DFT results

1. Al2SbP (P-4m2): DFT (PBE) cell volume V (4 atoms) 100.5 Å³
2. rhombohedral Ti₄SnC₃ (#166): r2SCAN meta-GGA cell volume V (hexagonal axes) 301.2 Å³, number of formula units Z 3